DFT (PBEsol) gives RhHfLiSi in F-43m an E_form of -0.8 eV/atom.
QSGW predicts that MgCs2Se2 in Ibam has a calculated E_g of 5.1 eV.